Calculations on BiPdSbO6 (space group P312) with r2SCAN yield a constant-volume specific heat (Cv, 298 K) of 0.319 J/(g K).

With Boltzmann equation in r²SCAN, we obtain for AgAl<sub>3</sub>As<sub>2</sub>Te<sub>2</sub> (space group P-4m2) a ratio of coherence conductivity κ<sub>c</sub> to total lattice thermal conductivity κ<sub>L</sub> at 300 K (BTE with the r2SCAN functional) of 3.00 %, a κ<sub>L</sub>,max/κ<sub>L</sub>,min at 300 K (r2SCAN, BTE) of 3.16, a lowest directional κ<sub>L</sub> at 300 K (r2SCAN, phonon BTE) of 1.21 W m⁻¹ K⁻¹, a mean relative phonon linewidth at 300 K (BTE, r2SCAN) of 1.90 %, a lattice thermal conductivity (κ<sub>xx</sub> + κ<sub>yy</sub> + κ<sub>zz</sub>)/3 at 300 K (r2SCAN, BTE) of 2.95 W m⁻¹ K⁻¹ and a r²SCAN κ<sub>l</sub>,avg at T = 300 K and grain size d = 20 nm of 1.5 W m⁻¹ K⁻¹.

With r²SCAN + SOC, we obtain for P<sub>3</sub>Tc (space group Pnma) a spin splitting ΔE<sub>VB</sub> of 0.00 meV, a spin-splitting parameter α of the valence band of 0.00 eV Å, a SOC-induced conduction-band spin splitting of 0.00 meV and a spin-splitting coefficient α<sub>CB</sub> of 0.00 eV Å.

Calculations on rubidium tetrachloroferrate(III) (space group Pnma) with r²SCAN+U+rVV10 yield an effective mass of electrons along the crystallographic b axis of 34 m₀.

With r²SCAN+rVV10, we obtain for Ba2Bi2S5 (space group C2/m) a shear modulus G of 18.8 GPa, a modulus of elasticity of 50.3 GPa, a negative ratio of transverse to axial strain of 0.34, a calculated density of 5.27 g/cm3, a bulk modulus of 51.8 GPa and a universal anisotropy index A^U of 2.0.

Calculations on CsK2ScP2O8 (space group P-3m1) (-1.2% uniaxial strain along [11-20]) with PET-OMAD-S (machine-learned potential) yield a total energy per atom referenced to zero strain of 0.922 meV per atom and an applied uniaxial stress (σ > 0 for tension) of -1.647 GPa.

Calculations on a pair made of a Ge-on-Si substitution and a C-on-Si substitution (Ge<sub>Si</sub>–C<sub>Si</sub>) in α-quartz silicon(IV) oxide (space group P3<sub>2</sub>21) with HSE06 yield a spin magnetic moment in the 0 charge state of 0 μ_B.

With r²SCAN + SOC, we obtain for Cs<sub>2</sub>F<sub>6</sub>MnNa (space group I4/mmm) a m<sub>orb</sub>(Mn) for M ∥ c of -0.028 μ_B.

With r2SCAN, we obtain for BaIn<sub>3</sub>Y<sub>2</sub> (space group P4/mmm) a partial DOS of Ba 5d states at E<sub>F</sub> per eV and Ba atom of 0.66, a partial DOS of Y 4d states at E<sub>F</sub> per eV and Y atom of 0.83, a partial DOS of In 5s states at E<sub>F</sub> per eV and In atom of 0.056 and a partial DOS of In 5p states at E<sub>F</sub> per eV and In atom of 0.35.

Calculations on a Ta-on-Zr substitution (Ta<sub>Zr</sub>) in Se<sub>4</sub>TiZr (space group P2/m) (sublattice concentration 1/4) with HSE06+D3(BJ) yield a near-Fermi-level density of states (DOS, window half-width ≈ 0.4 eV) of 0.241 states/eV per atom.

With r²SCAN+rVV10, we obtain for the (10-11) surface of Na4Pb2Sb2IBr (space group R3m) (remark: perhaps lowered by a distortion) a surface energy of 0.5 J/m2.

Calculations on Mn2FeGe5 (space group P-4n2) (at 600 K) with r2SCAN yield a cutoff frequency for 50% of the phonon heat transport of 46 1/cm and a cutoff frequency for 90% of the phonon heat transport of 205 1/cm.